Sc-Nb-Mn compound Sc3NbMn8 in P1, triclinic by DFT-r2SCAN -> elastic constant C24 -2.6 GPa, elastic constant C25 4.6 GPa, elastic constant C26 4.2 GPa, elastic constant C34 3.0 GPa, elastic constant C35 0.9 GPa, elastic constant C36 2.7 GPa
lithium strontium iron fluoride LiSrFeF6 in P21/c, monoclinic by r²SCAN+U -> elastic constant C11 107 GPa, elastic constant C12 41.7 GPa, elastic constant C13 43.4 GPa, elastic constant C22 89.8 GPa, elastic constant C23 38.9 GPa, elastic constant C33 77.2 GPa